Simulation summary

Compound, Space group, System, Theory, Result
hexagonal LaIrGa, #189, NM calculation, r2SCAN, density 10.62 g/cm³; cohesive energy 5.45 eV/atom; states at Fermi level 0.88 per eV per atom
RbYbBr3, Pnma, -, PBE, density 4.53 g/cm³; energy above competing phases -9 meV/atom; cohesive energy 3.20 eV/atom